Crystal	Space group	Functional	r2SCAN square-wire resistivity ρ (w = 8 nm, T = 300 K) [uOhm cm]
La2PdCu3	Fmmm	r2SCAN	42.5
tetragonal CaCu2Si2	I4/mmm	r2SCAN	17.4